DFT results

Compound  Space group  System  Method  Remark  Result
Li2SrSiSe4  I-42m, no. 121  -  DFT-r2SCAN  -  incompressibility 39 GPa
C18H12Fe2O7S  P-1  -  r2SCAN+rVV10  -  per-atom electron population of the occupied Fe(3d) states 6.8; normalized first moment of the occupied Fe 3d projected density of states about the VBM -1.88 eV; per-atom electron population of the occupied H(1s) states 0.7; normalized first moment of the occupied H 1s projected density of states about the VBM -5.86 eV; per-atom electron population of the occupied C(2p) states 2.6; normalized first moment of the occupied C 2p projected density of states about the VBM -5.33 eV
Ti2Co3In  P4/mmm, no. 123  -  DFT-r2SCAN  -  total magnetic moment per atom 0.18 μB per atom
BiCo2F9  C2, no. 5  -  r2SCAN+U  has imaginary modes  most negative vibrational frequency of the lattice -14 cm^-1; highest phonon frequency ω_max 627 cm^-1; maximum ωLO(Γ) 626 cm^-1
Ta2RhPt  P4/mmm, no. 123  -  DFT-r2SCAN  -  volume per atom 15.8 Å3/atom
WRh2Ir  Cmcm, no. 63  -  DFT-r2SCAN  -  ΔEf -0.32 eV/atom
(110)-oriented VW3 surface  Fm-3m, no. 225  d_slab = 6.6 Å  WC  doubtful  DOS within ~0.2 eV of EF 1.066 states/eV per atom
KMgHF2  P63/mmc  -  r2SCAN+rVV10  -  mass density 2.61 g/cm³; ΔE vs. competing phases 25 meV atom⁻¹; E_coh 3.89 eV/atom